Computed values

HSE06+SOC predicts that the In0.3125Ga0.6875As0.8125Sb0.1875–Al0.625Ga0.375As0.5625Sb0.4375 heterointerface (substrate: InP(001)) has a conduction band step from In0.3125Ga0.6875As0.8125Sb0.1875 to Al0.625Ga0.375As0.5625Sb0.4375 of 0.896 eV, a valence band step from Al0.625Ga0.375As0.5625Sb0.4375 to In0.3125Ga0.6875As0.8125Sb0.1875 of 0.133 eV, a calculated energy gap of In0.3125Ga0.6875As0.8125Sb0.1875 of 0.513 eV and a calculated energy gap of Al0.625Ga0.375As0.5625Sb0.4375 of 1.54 eV.